Simulation summary

- Pt2MnGa (Fm-3m): DFT-PBEsol cell volume V 230.8 Å³, number of atoms in the cell 16, volume per atom 14.43 Å³